compound	space group	functional	result
CuIn2Se4	C2/m	r2SCAN+rVV10	permittivity at 633 nm (ε1) 7.3; permittivity at 633 nm (ε2) 4.1
Hg2CdZnS4	I-42m	r2SCAN+rVV10	density 6.19 g/cm³; energy above competing phases 29 meV/atom; cohesive energy 2.63 eV/atom
K8At3Br4	C2/m	r2SCAN+rVV10	calculated band gap 0.0 eV
Sr6(BP4O16)(PO4)	I-4c2	r²SCAN	bulk modulus 74 GPa